{"compound": "sodium tantalum sulfide Na3TaS4", "space_group": "P-43m, No. 215", "method": "SevenNet-l3i5 (machine-learned potential)", "cell volume [Å³]": 329.7, "number of formula units Z": 1}
{"compound": "Mo-Ru-Ni-Al compound MoRuNiAl", "space_group": "P4mm, No. 99", "method": "PBEsol", "cell volume (4 atoms) [Å³]": 52.25}